Computed values

Q: What does r2SCAN+rVV10 give for monoclinic CrPTeS3 (C2/m) (absolute temperature 300 K)?
A: The lattice thermal conductivity within one 100 nm grain (a) is 4.4 W/(m K), the lattice thermal conductivity within one 100 nm grain (b) is 3.5 W/(m K) and the lattice thermal conductivity within one 100 nm grain (c) is 0.70 W/(m K).

Q: What does r2SCAN+U give for CaLaNiFeO6 (Pc) (at 300 K)?
A: The lattice thermal conductivity within one 100 nm grain (a) is 2.8 W/(m K), the lattice thermal conductivity within one 100 nm grain (b) is 2.5 W/(m K) and the lattice thermal conductivity within one 100 nm grain (c) is 2.6 W/(m K).

Task: estimate the r²SCAN result for rhombohedral Ca2Pd3O8 (R-3m) (absolute temperature 600 K).
Answer: lattice thermal conductivity within one 100 nm grain (a) 9.6 W/(m K), lattice thermal conductivity within one 100 nm grain (b) 9.6 W/(m K) and lattice thermal conductivity within one 100 nm grain (c) 4.8 W/(m K)

Q: What does r²SCAN give for CoAuS2 (R-3m) (at 600 K)?
A: The lattice thermal conductivity within one 100 nm grain (a) is 11 W/(m K), the lattice thermal conductivity within one 100 nm grain (b) is 11 W/(m K) and the lattice thermal conductivity within one 100 nm grain (c) is 6.3 W/(m K).

Q: What does r2SCAN+U give for rhombohedral MnCr2SnO6 (R3) (absolute temperature 300 K)?
A: The lattice thermal conductivity within one 100 nm grain (a) is 7.4 W/(m K), the lattice thermal conductivity within one 100 nm grain (b) is 7.4 W/(m K) and the lattice thermal conductivity within one 100 nm grain (c) is 7.2 W/(m K).

Task: estimate the r2SCAN+rVV10 result for orthorhombic Ba2OTe (Cmcm) (absolute temperature 300 K).
Answer: lattice thermal conductivity within one 100 nm grain (a) 1.6 W/(m K), lattice thermal conductivity within one 100 nm grain (b) 1.0 W/(m K) and lattice thermal conductivity within one 100 nm grain (c) 1.0 W/(m K)

Task: estimate the r²SCAN result for tetragonal NbO(AsO4) (P4/n) (absolute temperature 600 K).
Answer: lattice thermal conductivity within one 100 nm grain (a) 4.1 W/(m K), lattice thermal conductivity within one 100 nm grain (b) 4.1 W/(m K) and lattice thermal conductivity within one 100 nm grain (c) 2.5 W/(m K)

Task: estimate the r²SCAN result for perovskite SmRhO3 (absolute temperature 300 K).
Answer: lattice thermal conductivity within one 100 nm grain (a) 5.8 W/(m K), lattice thermal conductivity within one 100 nm grain (b) 5.0 W/(m K) and lattice thermal conductivity within one 100 nm grain (c) 4.7 W/(m K)